Simulation summary

Within r2SCAN meta-GGA, Y2Rh5SiB2 (P4/mbm) is found to have an electrons per atom (filled shells, Y 4d) of 2.1, a band centre from the Fermi level (filled shells, Y 4d) of -3.51 eV, an electrons per atom (filled shells, Rh 4d) of 8.3, a band centre from the Fermi level (filled shells, Rh 4d) of -3.21 eV, an electrons per atom (filled shells, Si 3p) of 2.8 and a band centre from the Fermi level (filled shells, Si 3p) of -3.99 eV. Within r2SCAN meta-GGA, cobalt iron germanide (Co2FeGe) (P4/mmm) is found to have an electrons per atom (filled shells, Co 3d) of 7.9, a band centre from the Fermi level (filled shells, Co 3d) of -2.63 eV, an electrons per atom (filled shells, Fe 3d) of 6.6, a band centre from the Fermi level (filled shells, Fe 3d) of -3.68 eV, an electrons per atom (filled shells, Ge 4s) of 1.5 and a band centre from the Fermi level (filled shells, Ge 4s) of -9.86 eV. Within r2SCAN+SOC, CaLaGa4 intermetallic (F-43m) is found to have a volume of 21.0 Å³/atom. Within r2SCAN meta-GGA, UPdCu4 intermetallic (F-43m) is found to have a states at the Fermi level per eV per atom of its element (U 6d) of 0.60, a states at the Fermi level per eV per atom of its element (U 5f) of 1.74, a states at the Fermi level per eV per atom of its element (Pd 4d) of 0.13 and a states at the Fermi level per eV per atom of its element (Cu 3d) of 0.083. hexagonal Eu2O3 was studied in PBEsol+U, where its static permittivity equals 20.7. Experiment gives Eu2O3 (cubic, Mn2O3 type, Ia-3) a static permittivity of 10.2. Within r2SCAN+rVV10, La8As3P3N (R-3m) is found to have a shear modulus of 40.8 GPa, a Young's modulus of 103 GPa, a Poisson ratio of 0.26, a density of 5.53 g/cm³, a hydrostatic bulk modulus of 72.2 GPa and a universal anisotropy index of 0.97. Hg on Cd's site in Hg2CdZnS4 (I-42m) (in the growth that favours it most) was studied in r2SCAN with HSE06 band edges, where its formation energy with Fermi level at valence band top (charge +2) equals 0.12 eV and its formation energy with Fermi level at valence band top (charge 0) equals 0.06 eV. Within RPBE, the (100) surface of rock-salt LaS (Fm-3m) (remark: on (100), next to La) is found to have a barrier to splitting gaseous H2 in RPBE of 1.323 eV and a transition-state energy for splitting H2 in RPBE of 1.32 eV. Within PBEsol+D3(BJ), SnSTe (P63mc) (+1% uniaxial strain along [1-100]) is found to have a density of states within about 0.2 eV of the Fermi level of 0.293 states/eV per atom. Within r2SCAN+rVV10, the (010) surface of C12H8N2O6U (Cc) (ending in half a plane of O over H (out of C2OH), half a plane of C, H, C2O (out of C2OH), half a plane of O and C, from the bulk band edges) is found to have a surface ionization energy of 7.34 eV. Within r2SCAN meta-GGA, sodium erbium molybdenum oxide (Na5ErMo4O16) (I41/a) (at 300 K) is found to have a lattice thermal conductivity (a) of 1.5 W/(m K), a lattice thermal conductivity (b) of 1.5 W/(m K) and a lattice thermal conductivity (c) of 1.4 W/(m K). Within r2SCAN meta-GGA, Mg2PdAu6 intermetallic (C2/m) (remark: metallic, and in good metals electrons carry most of the heat) is found to have a bulk over shear modulus of 3.95, a longitudinal sound speed of 3.47 km/s, a transverse sound speed of 1.51 km/s, a mean sound speed of 1.70 km/s, a Debye temperature of 197 K and a minimum lattice thermal conductivity of 0.55 W/(m K). MnTaTe2 (Cmce) was studied in r2SCAN+rVV10, where its net moment equals 0.00 μB/atom. Within r2SCAN+rVV10, tin bismuth arsenide (SnBiAs2) (R3m) is found to have a mean Bader charge (Sn) of 0.65 e, a mean Bader charge (Bi) of 0.55 e and a mean Bader charge (As) of -0.60 e. barium palladium oxide (BaPdO3) (P63cm) was studied in r2SCAN meta-GGA, where its electrons per atom (filled shells, Ba 5p) equals 5.9, its band centre from the valence band top (filled shells, Ba 5p) equals -11.11 eV, its electrons per atom (filled shells, Pd 4d) equals 7.9, its band centre from the valence band top (filled shells, Pd 4d) equals -3.87 eV, its electrons per atom (filled shells, O 2p) equals 5.0 and its band centre from the valence band top (filled shells, O 2p) equals -2.64 eV. V4Mo3Ru intermetallic (P4/mmm) was studied in r2SCAN meta-GGA, where its reflectance (450 nm) equals 57 %, its reflectance (550 nm) equals 60 %, its reflectance (633 nm) equals 61 % and its reflectance (650 nm) equals 61 %. The 99Ru Mössbauer spectrum of ordered Ta0.25Nb0.75Ru (P4/mmm) was studied in r2SCAN meta-GGA, where its mean isomer shift against Ru metal equals 0.03 mm/s. magnesium zinc lead arsenide (MgZnPb2As4) (I-4) was studied in TM, where its energy of formation equals -0.01 eV/atom. Within r2SCAN+SOC, lead selenide (Pb6Se5) (C2/m) (remark: The undoped crystal's own electrons and holes change the coefficient by 10 μV/K or more up to 10²⁰ per cm³ at 300 K, up to 10²¹ at 600 K and up to 10²¹ at 900 K, and the second set's often at heavier doping and lower temperature too. Those values, of which some even have their sign reversed, hang on the overlap, and on giving electrons and holes the same relaxation time. r2SCAN can close a real gap. HSE06 gives these bands no gap) is found to have a undoped carriers of each sign (300 K) of 2.2e+20 per cm³, a undoped carriers of each sign (600 K) of 3e+20 per cm³ and a undoped carriers of each sign (900 K) of 4.2e+20 per cm³. FeIn3Ti2O10 (P21) was studied in r2SCAN+U, where its electrons per atom (filled shells, Fe 3d) equals 5.6, its band centre from the valence band top (filled shells, Fe 3d) equals -5.58 eV, its electrons per atom (filled shells, In 5s) equals 0.6, its band centre from the valence band top (filled shells, In 5s) equals -4.87 eV, its electrons per atom (filled shells, In 5p) equals 0.7 and its band centre from the valence band top (filled shells, In 5p) equals -3.28 eV. Within HSE06+SOC, CuGaTeSe (I212121) is found to have a undoped conductivity over relaxation time (a, 600 K) of 7e-05 ×10¹⁸ per Ω m s, a undoped conductivity over relaxation time (a, 900 K) of 0.0047 ×10¹⁸ per Ω m s, a undoped conductivity over relaxation time (b, 600 K) of 6.5e-05 ×10¹⁸ per Ω m s, a undoped conductivity over relaxation time (b, 900 K) of 0.0044 ×10¹⁸ per Ω m s, a undoped conductivity over relaxation time (c, 600 K) of 6.8e-05 ×10¹⁸ per Ω m s and a undoped conductivity over relaxation time (c, 900 K) of 0.0045 ×10¹⁸ per Ω m s. Within r2SCAN meta-GGA, a self-trapped electron in yttrium scandium selenide (YSc3Se6) (P21/m) (remark: no self-trapped carrier was found) is found to have a trapping energy of 0.00 eV. Sr2Ca5Mg intermetallic (I4/mmm) was studied in r2SCAN meta-GGA, where its resistivity times mean free path along worst axis equals 36.5 ×10⁻¹⁶ Ω m². Within r2SCAN meta-GGA, neodymium copper oxide (Nd2Cu2O5) (Pbam) is found to have an energy of formation of -2.34 eV/atom.